First-principles data

Within r²SCAN, Pd3Po2 (space group R32) is found to have a calculated density of 10.62 g/cm³, a formation energy ΔEcp relative to the most competing phases of 1 meV atom⁻¹, an atomisation energy per atom of 3.56 eV atom⁻¹ and a DOS at EF of 0.32 per eV per atom.
Within r²SCAN+U, the magnesium cobalt oxide Mg3CoO4 (space group I4/mmm) is found to have a calculated density of 4.33 g/cm³ and a formation energy ΔEcp relative to the most competing phases of -2 meV atom⁻¹.
Mg3Hf2Ta2S8 (space group P2/m) was studied in GGA-PBEsol, where its calculated density equals 6.75 g/cm³.
the rubidium copper arsenide RbCu2As4 (space group Fddd) was studied in r²SCAN+rVV10, where its calculated density equals 5.57 g/cm³, its formation energy ΔEcp relative to the most competing phases equals 20 meV atom⁻¹, its atomisation energy per atom equals 3.26 eV atom⁻¹ and its DOS at EF equals 0.20 per eV per atom.
Within r²SCAN, V2B (space group Cmcm) is found to have a calculated density of 5.96 g/cm³, an atomisation energy per atom of 5.78 eV atom⁻¹ and a DOS at EF of 0.635 per eV per atom.
the cesium yttrium fluoride Cs2YF5 (space group P4/mmm) was studied in r²SCAN, where its calculated density equals 3.70 g/cm³, its formation energy ΔEcp relative to the most competing phases equals 51 meV atom⁻¹ and its atomisation energy per atom equals 4.91 eV atom⁻¹.
Within GGA-PBE, LaAgSn (space group P63mc) is found to have a calculated density of 7.50 g/cm³, a formation energy ΔEcp relative to the most competing phases of -64 meV atom⁻¹, an atomisation energy per atom of 3.97 eV atom⁻¹ and a DOS at EF of 0.11 per eV per atom.
Within optB86b-vdW, ZrICl4 (space group C2/c) is found to have a calculated density of 3.19 g/cm³ and a formation energy ΔEcp relative to the most competing phases of 30 meV atom⁻¹.
CrMoAt6 (space group R3) was studied in r²SCAN+rVV10, where its calculated density equals 7.72 g/cm³ and its formation energy ΔEcp relative to the most competing phases equals 20 meV atom⁻¹.
Ta2Co3Si (space group R-3m) was studied in r²SCAN, where its calculated density equals 12.52 g/cm³, its formation energy ΔEcp relative to the most competing phases equals 19 meV atom⁻¹, its atomisation energy per atom equals 6.18 eV atom⁻¹ and its DOS at EF equals 0.77 per eV per atom.
double perovskite LuCa2SbO6 was studied in r²SCAN, where its calculated density equals 6.14 g/cm³, its formation energy ΔEcp relative to the most competing phases equals -46 meV atom⁻¹ and its atomisation energy per atom equals 5.76 eV atom⁻¹.
Within r²SCAN+D4, GaNH2 (space group P3m1) is found to have a calculated density of 3.40 g/cm³ and a formation energy ΔEcp relative to the most competing phases of 44 meV atom⁻¹.
MgV2O6 (space group C2/c) was studied in r²SCAN, where its calculated density equals 3.04 g/cm³, its formation energy ΔEcp relative to the most competing phases equals -17 meV atom⁻¹ and its atomisation energy per atom equals 5.80 eV atom⁻¹.
Within GGA-PBEsol, Ga2NAs (space group Pmn21) is found to have a calculated density of 5.826 g/cm³, a mean NN distance of 2.082 Å, a lattice parameter a of 3.532 Å, a b of 6.359 Å, a c-axis lattice parameter of 5.796 Å and a mean nearest-neighbour (NN) distance of arsenic for a coordination number of 4 of 2.395 Å.
Cr2CCl2 (space group P-3m1) was studied in r²SCAN+rVV10, where its calculated density equals 4.24 g/cm³, its formation energy ΔEcp relative to the most competing phases equals 4 meV atom⁻¹ and its atomisation energy per atom equals 4.44 eV atom⁻¹.
Co2FeO4 (iron cobaltite) (space group I41/amd) was studied in r²SCAN+U, where its calculated density equals 5.43 g/cm³, its formation energy ΔEcp relative to the most competing phases equals 81 meV atom⁻¹ and its DOS at EF equals 0.23 per eV per atom.
the tantalum titanium carbide Ta3TiC4 (space group Pm-3m) was studied in GGA-PBEsol, where its calculated density equals 12.35 g/cm³, its mean NN distance equals 2.206 Å, its lattice parameter a equals 4.412 Å, its mean nearest-neighbour (NN) distance of tantalum for a coordination number of 6 equals 2.206 Å and its mean nearest-neighbour (NN) distance of titanium for a coordination number of 6 equals 2.206 Å.
HfNF (space group P213) was studied in r²SCAN, where its calculated density equals 9.50 g/cm³ and its atomisation energy per atom equals 6.61 eV atom⁻¹.
Within r²SCAN+rVV10, Ba3Mn2O7H2 (space group C2) is found to have a calculated density of 5.84 g/cm³ and an atomisation energy per atom of 5.12 eV atom⁻¹.
the zinc beryllium molybdenum nitride ZnBe2MoN4 (space group Pc) was studied in r²SCAN+rVV10, where its calculated density equals 5.01 g/cm³ and its atomisation energy per atom equals 5.08 eV atom⁻¹.
Within r²SCAN, LaRh4In4 intermetallic (space group P4/nmm) is found to have a calculated density of 9.54 g/cm³, an atomisation energy per atom of 4.52 eV atom⁻¹ and a DOS at EF of 0.37 per eV per atom.
Within r²SCAN+rVV10, TaNbS4 (space group P-3m1) is found to have a calculated density of 5.72 g/cm³, a formation energy ΔEcp relative to the most competing phases of 33 meV atom⁻¹, an atomisation energy per atom of 5.75 eV atom⁻¹ and a DOS at EF of 0.58 per eV per atom.
Within GGA-PBE, the cesium platinum sulfide Cs2Pt3S4 (space group Fmmm) is found to have a calculated density of 6.30 g/cm³, a formation energy ΔEcp relative to the most competing phases of -35 meV atom⁻¹ and an atomisation energy per atom of 4.13 eV atom⁻¹.
AlSeCl7 (space group R3m) was studied in r²SCAN+D4, where its calculated density equals 1.94 g/cm³.
Sr2Co2O5 (space group Cc) was studied in r²SCAN+U, where its calculated density equals 5.17 g/cm³.
NbV2 (space group P63/mmc) was studied in r²SCAN, where its calculated density equals 7.15 g/cm³, its formation energy ΔEcp relative to the most competing phases equals -63 meV atom⁻¹, its atomisation energy per atom equals 5.32 eV atom⁻¹ and its DOS at EF equals 0.84 per eV per atom.
the manganese tungsten fluoride Mn2WF7 (space group P-1) was studied in r²SCAN+U, where its calculated density equals 5.33 g/cm³.
Within GGA-PBE, the cesium manganese tin sulfide CsMn2SnS6 (space group Cmcm) is found to have a calculated density of 3.30 g/cm³ and an atomisation energy per atom of 3.71 eV atom⁻¹.
Within r²SCAN+rVV10, γ-manganese sulfide (space group P63mc) is found to have a calculated density of 3.43 g/cm³, a formation energy ΔEcp relative to the most competing phases of 8 meV atom⁻¹ and an atomisation energy per atom of 4.37 eV atom⁻¹. As measured, MnS (P63mc) has a density of 3.248 g/cm³ (wurtzite). As measured, MnS (Fm-3m) has a cohesive energy of 185 kcal/mol (six-coordinate structure).
Within GGA-PBE, GeAs2O4F2 (space group C2/c) is found to have a calculated density of 3.04 g/cm³ and an atomisation energy per atom of 4.35 eV atom⁻¹.
Within r²SCAN+rVV10, the sodium platinum sulfide Na2PtS2 (space group Cmc21) is found to have a calculated density of 5.16 g/cm³, a formation energy ΔEcp relative to the most competing phases of -42 meV atom⁻¹ and an atomisation energy per atom of 3.92 eV atom⁻¹.
the strontium tin phosphide SrSnP (space group P4/nmm) was studied in r²SCAN, where its calculated density equals 4.58 g/cm³, its formation energy ΔEcp relative to the most competing phases equals -27 meV atom⁻¹, its atomisation energy per atom equals 3.69 eV atom⁻¹ and its DOS at EF equals 0.28 per eV per atom.